DFT results

According to r²SCAN with the RPA's correction, a neutral missing Tb atom in TbPt2Be2 (space group I4/mmm) has an energy of a vacancy of Tb with the RPA's correction of 4.49 eV.